Computed values

At the r2SCAN meta-GGA level, rhombohedral CaHfN₂ [R3̄m] shows a 1D u_rms(Ca) at 0 K of 0.043 Å, a 1D u_rms(Hf) at 0 K of 0.028 Å and a 1D u_rms(N) at 0 K of 0.053 Å.
At the r2SCAN meta-GGA level, hexagonal SrCuAs [P6₃/mmc] shows a 1D u_rms(Sr) at 0 K of 0.043 Å, a 1D u_rms(Cu) at 0 K of 0.047 Å and a 1D u_rms(As) at 0 K of 0.042 Å.
According to r2SCAN meta-GGA, β-boron suboxide has a 1D u_rms(B) at 0 K of 0.048 Å and a 1D u_rms(O) at 0 K of 0.046 Å.
At the r2SCAN meta-GGA level, monoclinic SrHg₂O₂Cl₂ [P2₁/c] shows a 1D u_rms(Sr) at 0 K of 0.045 Å, a 1D u_rms(Hg) at 0 K of 0.037 Å, a 1D u_rms(O) at 0 K of 0.059 Å and a 1D u_rms(Cl) at 0 K of 0.063 Å.
At the r2SCAN meta-GGA level, orthorhombic GaSnO(BO₃) [Pnma] shows a 1D u_rms(Ga) at 0 K of 0.037 Å, a 1D u_rms(Sn) at 0 K of 0.036 Å, a 1D u_rms(B) at 0 K of 0.051 Å and a 1D u_rms(O) at 0 K of 0.054 Å.
At the r2SCAN+U level, inverse weberite MnVF₅·2H₂O shows a 1D u_rms(Mn) at 0 K of 0.048 Å, a 1D u_rms(V) at 0 K of 0.041 Å, a 1D u_rms(O) at 0 K of 0.082 Å, a 1D u_rms(H) at 0 K of 0.152 Å and a 1D u_rms(F) at 0 K of 0.068 Å.
At the r2SCAN meta-GGA level, SrNH [Pnma] shows a 1D u_rms(Sr) at 0 K of 0.043 Å, a 1D u_rms(N) at 0 K of 0.071 Å and a 1D u_rms(H) at 0 K of 0.151 Å.
At the r2SCAN meta-GGA level, Sr2HfSnO6 [P21/c] shows a 1D u_rms(Sr) at 0 K of 0.041 Å, a 1D u_rms(Hf) at 0 K of 0.027 Å, a 1D u_rms(Sn) at 0 K of 0.028 Å and a 1D u_rms(O) at 0 K of 0.058 Å.
According to r2SCAN meta-GGA, orthorhombic Ho₃GaO₆ [Cmc2₁] has a 1D u_rms(Ho) at 0 K of 0.029 Å, a 1D u_rms(Ga) at 0 K of 0.036 Å and a 1D u_rms(O) at 0 K of 0.053 Å.
According to r2SCAN meta-GGA, BaH2 [Pnma] has a 1D u_rms(Ba) at 0 K of 0.041 Å and a 1D u_rms(H) at 0 K of 0.159 Å.
At the r2SCAN+rVV10 level, SiNF [Pmn21] shows a 1D u_rms(Si) at 0 K of 0.042 Å, a 1D u_rms(N) at 0 K of 0.051 Å and a 1D u_rms(F) at 0 K of 0.064 Å.
According to r2SCAN meta-GGA, bazirite (barium zirconium silicate) has a 1D u_rms(Ba) at 0 K of 0.042 Å, a 1D u_rms(Zr) at 0 K of 0.034 Å, a 1D u_rms(Si) at 0 K of 0.041 Å and a 1D u_rms(O) at 0 K of 0.059 Å.
According to r2SCAN meta-GGA, tetragonal PrPS₄ [I4₁/acd] has a 1D u_rms(Pr) at 0 K of 0.038 Å, a 1D u_rms(P) at 0 K of 0.048 Å and a 1D u_rms(S) at 0 K of 0.056 Å.
According to r2SCAN meta-GGA, tetragonal MgMnGe [P4/nmm] has a 1D u_rms(Mg) at 0 K of 0.062 Å, a 1D u_rms(Mn) at 0 K of 0.044 Å and a 1D u_rms(Ge) at 0 K of 0.042 Å.
According to r2SCAN meta-GGA, orthorhombic Cs₂Li₃GaO₄ [Ibam] has a 1D u_rms(Cs) at 0 K of 0.047 Å, a 1D u_rms(Li) at 0 K of 0.081 Å, a 1D u_rms(Ga) at 0 K of 0.039 Å and a 1D u_rms(O) at 0 K of 0.062 Å.
At the r2SCAN+rVV10 level, monoclinic Ta₂Te₃ [C2/m] shows a 1D u_rms(Ta) at 0 K of 0.031 Å and a 1D u_rms(Te) at 0 K of 0.036 Å.
At the r2SCAN meta-GGA level, KH2PO2 [C2/c] shows a 1D u_rms(K) at 0 K of 0.065 Å, a 1D u_rms(H) at 0 K of 0.161 Å, a 1D u_rms(P) at 0 K of 0.064 Å and a 1D u_rms(O) at 0 K of 0.080 Å.
According to r2SCAN meta-GGA, orthorhombic BaSbO₂Cl [Cmcm] has a 1D u_rms(Ba) at 0 K of 0.038 Å, a 1D u_rms(Sb) at 0 K of 0.036 Å, a 1D u_rms(O) at 0 K of 0.060 Å and a 1D u_rms(Cl) at 0 K of 0.063 Å.
According to r2SCAN meta-GGA, cubic Tb₄FeGa₆Ge₆ [Im3̄m] has a 1D u_rms(Tb) at 0 K of 0.036 Å, a 1D u_rms(Fe) at 0 K of 0.047 Å, a 1D u_rms(Ga) at 0 K of 0.046 Å and a 1D u_rms(Ge) at 0 K of 0.043 Å.
According to r2SCAN meta-GGA, Ti5CuSb2 [I4/mcm] has a 1D u_rms(Ti) at 0 K of 0.045 Å, a 1D u_rms(Cu) at 0 K of 0.043 Å and a 1D u_rms(Sb) at 0 K of 0.035 Å.
According to r2SCAN meta-GGA, sinoite (disilicon dinitride oxide) has a 1D u_rms(Si) at 0 K of 0.038 Å, a 1D u_rms(O) at 0 K of 0.057 Å and a 1D u_rms(N) at 0 K of 0.049 Å.
At the r2SCAN meta-GGA level, orthorhombic europium thioaluminate [Cccm] shows a 1D u_rms(Eu) at 0 K of 0.041 Å, a 1D u_rms(Al) at 0 K of 0.052 Å and a 1D u_rms(S) at 0 K of 0.053 Å.
At the r2SCAN meta-GGA level, CuAl2O4 [Cm] shows a 1D u_rms(Cu) at 0 K of 0.041 Å, a 1D u_rms(Al) at 0 K of 0.043 Å and a 1D u_rms(O) at 0 K of 0.051 Å.
At the r2SCAN meta-GGA level, rhombohedral Li₄RuH₆ [R3̄c] shows a 1D u_rms(Li) at 0 K of 0.098 Å, a 1D u_rms(Ru) at 0 K of 0.038 Å and a 1D u_rms(H) at 0 K of 0.145 Å.
According to r2SCAN meta-GGA, perovskite SrIrO₃ [Pnma] has a 1D u_rms(Sr) at 0 K of 0.040 Å, a 1D u_rms(Ir) at 0 K of 0.026 Å and a 1D u_rms(O) at 0 K of 0.060 Å.
At the r2SCAN meta-GGA level, delafossite EuCuO₂ shows a 1D u_rms(Eu) at 0 K of 0.034 Å, a 1D u_rms(Cu) at 0 K of 0.051 Å and a 1D u_rms(O) at 0 K of 0.057 Å.
According to r2SCAN+U, orthorhombic ZnVO₃ [Cmcm] has a 1D u_rms(Zn) at 0 K of 0.042 Å, a 1D u_rms(V) at 0 K of 0.038 Å and a 1D u_rms(O) at 0 K of 0.062 Å.
According to r2SCAN meta-GGA, tetragonal Cs₂HgF₄ [I4/mmm] has a 1D u_rms(Cs) at 0 K of 0.050 Å, a 1D u_rms(Hg) at 0 K of 0.036 Å and a 1D u_rms(F) at 0 K of 0.085 Å.
At the r2SCAN meta-GGA level, rhombohedral aluminum selenate [R3̄] shows a 1D u_rms(Al) at 0 K of 0.045 Å, a 1D u_rms(Se) at 0 K of 0.034 Å and a 1D u_rms(O) at 0 K of 0.061 Å.
At the r2SCAN meta-GGA level, MgSeO3 [Pnma] shows a 1D u_rms(Mg) at 0 K of 0.053 Å, a 1D u_rms(Se) at 0 K of 0.035 Å and a 1D u_rms(O) at 0 K of 0.056 Å.
At the r2SCAN meta-GGA level, hexagonal Nb₅N₆ [P6₃/mcm] shows a 1D u_rms(Nb) at 0 K of 0.031 Å and a 1D u_rms(N) at 0 K of 0.049 Å.
At the r2SCAN meta-GGA level, rhombohedral CuSiAsS [R3m] shows a 1D u_rms(Cu) at 0 K of 0.051 Å, a 1D u_rms(Si) at 0 K of 0.048 Å, a 1D u_rms(As) at 0 K of 0.039 Å and a 1D u_rms(S) at 0 K of 0.049 Å.